r2SCAN+SOC gives orthorhombic NbB4 in No. 71 a calculated band gap of 0.00 eV.

HSE predicts that rhombohedral C21H21OP in No. 146 has a calculated band gap of 5.02 eV.

a dielectric-dependent hybrid with spin–orbit coupling gives the β-AlIn0.25Ga0.75O3/β-(Al0.375Ga0.625)2O3 interface (substrate: β-(Al0.375Ga0.625)2O3(001)) (remark: this method failed a lab check: barrier for holes) a hole barrier from the first layer into the second of -0.053 eV.

r2SCAN with HSE06 band edges gives lithium on the cadmium site in triclinic Ag2CdZn3Ga2S8 in No. 1 (remark: further charges may be stable) a unpaired electrons (charge 0) of 1 and a unpaired electrons (charge -1) of 0.00.

HSE gives rhombohedral In6WO12 in No. 148 ((11-20) biaxial strain, ε = -1.5%) a calculated band gap of 3.83 eV.

r2SCAN+rVV10 predicts that monoclinic Na2CuBr4 in No. 12 has an energy above hull of 41 meV/atom, a cohesive energy of 2.93 eV/atom and a density of 3.75 g/cm³.

GGA-PBEsol gives trigonal ordered Cd0.2Zn0.8Te in No. 156 ((0001) biaxial strain, ε = -2%) a lowest optical phonon at the zone centre (negative if imaginary) of 14.94 cm⁻¹.

HSE gives monoclinic Zn3BeSi4N8 in No. 4 a volume of 9.8 Å³/atom.

r2SCAN+rVV10 predicts that triclinic C6H12O2N2 in No. 2 has an electron effective mass of 1.20 m_e.

HSE predicts that Al on Zn's site in Mg2HgZnSe4 in I-42m has a transition level above valence band (+1/0) of 2.11 eV and a transition level below conduction band (+1/0) of 0.02 eV.

r²SCAN predicts that cubic PtSnSe in No. 198 has a gap slope with pressure of 10.2 meV/GPa, a calculated gap slope with log volume of -1.19 eV, a calculated least direct gap slope with log volume of -1.39 eV and a hydrostatic bulk modulus of 116 GPa.

r²SCAN gives LaZn2 in Imma a quadrupole coupling size (Zn) of 4.78 MHz and a highest NQR line (Zn) of 1.40 MHz.

HSE06+D3(BJ) gives orthorhombic SiH3BrClF in No. 62 a volume of 18.9 Å³/atom.

r²SCAN gives PbY2ZrO6 in C2 a density of 6.69 g/cm³, an energy above competing phases of 102 meV/atom and a cohesive energy of 6.61 eV/atom.

r2SCAN+D3(BJ) gives tetragonal ordered BaIn3.5Al0.5 in No. 115 a density of states within about 0.4 eV of the Fermi level of 0.260 states/eV per atom.

r²SCAN gives β-CaAlF5 (10-4) (outermost layer 2 F, subsurface CaAlF) a filled surface states above valence top of 0.12 eV, an empty surface states below conduction bottom of 0.39 eV and a tensile surface stress averaged over directions of 0.2 N/m.

r²SCAN predicts that trigonal SiC in No. 156 has a largest longitudinal e of 0.06 C/m², a largest longitudinal d of 0.1 pC/N, a largest shear d of 0.2 pC/N, a size of hydrostatic d of 0.0 pC/N, a largest longitudinal g of 1.2 mV m/N and a largest thickness coupling k2 of 0.0 %.

r²SCAN predicts that hexagonal Sc3IrZn3Ge2 in No. 189 has an elastic constant (C11) of 171 GPa, an elastic constant (C12) of 57.7 GPa, an elastic constant (C13) of 88.0 GPa, an elastic constant (C33) of 165 GPa and an elastic constant (C44) of 72.1 GPa.

r²SCAN predicts that SiO2(amorphous)/HfO2(largely crystalline) with a layer of TbO_x (remark: a learned potential made the glass) has a threshold shift of -0.387 V, an added thickness of 2.628 Å and an energy per cation from its crystalline oxide of -0.078 eV.

r2SCAN+U gives triclinic V4OF11 in No. 1 a volume of 12.6 Å³/atom.

r²SCAN predicts that orthorhombic VMo2Rh3 in No. 65 has a unscreened plasma energy of free electrons of 6.50 eV, a least unscreened plasma energy over polarisations of 6.12 eV, a lowest plasmon of 9.86 eV, a plasmonic quality −ε1/ε2 at 633 nm of 0.12, a sunlight absorbed by an opaque piece of 31 % and a daylight through a 10 nm film of 9 %.

r2SCAN with HSE06 band edges predicts that a Ti2Ga/GaP(001) Schottky junction (remark: this method failed its lab check) has an electron barrier of 1.09 eV and a hole barrier of 1.15 eV.

r²SCAN gives trigonal InAlPAs in No. 156 (+3% uniaxial deformation along [1-100]) a volume of 24.6 Å³/atom.

r²SCAN predicts that monoclinic Cu3Ag in No. 12 has a unscreened plasma energy of free electrons of 8.50 eV, a least unscreened plasma energy over polarisations of 8.28 eV, a plasmonic quality −ε1/ε2 at 633 nm of 1.7, a sunlight absorbed by an opaque piece of 18 %, a daylight through a 10 nm film of 44 % and a width of hyperbolic range of 0.00 eV.

r²SCAN gives TbCuPb in P63mc a formation energy of -0.53 eV/atom.

r2SCAN+U+rVV10 predicts that WHBr6 in P-1 has a magnetic moment of 0.00 μB/atom.

r2SCAN+U predicts that trigonal TiSnNbO6 in No. 163 has an electrons per atom (filled shells, Nb 4d) of 2.6, a band centre from the Fermi level (filled shells, Nb 4d) of -6.44 eV, an electrons per atom (filled shells, O 2p) of 4.9 and a band centre from the Fermi level (filled shells, O 2p) of -5.53 eV.

r²SCAN gives orthorhombic RbBF4 in No. 63 an energy above hull of 27 meV/atom, a cohesive energy of 4.97 eV/atom and a density of 2.65 g/cm³.

MACE-MPA-0 (machine-learned potential) predicts that V2NbNi in P4/mmm has a lowest optical phonon at the zone centre (negative if imaginary) of 121.2 cm⁻¹.

r2SCAN+rVV10 gives rhombohedral C21H30AgF6Sb in No. 146 a density of 2.04 g/cm³.

r2SCAN+D4 gives the (001) surface of LiBa2AlS4 in P21/m (15.6 Å film) a surface energy of 0.63 J/m2.

r2SCAN with spin–orbit coupling predicts that trigonal KMgIrCl6 in No. 163 has a r2SCAN gap with the coupling of 2.50 eV.